DFT results

Mg₂CdO₃ (#71) by SCAN+rVV10 → unit cell volume (Z = 2) 127.2 Å³, volume per atom 10.60 Å³
Pb2Cd3SnSe6 (P3m1) by LAK → unit cell volume (Z = 1) 330.5 Å³
In₂CO (#166) by HSE06 → cell volume V (hexagonal axes) 351.4 Å³, number of formula units Z 6
BiBO₃ (#33) by r²SCAN+rVV10 → unit cell volume 236.0 Å³, number of formula units Z 4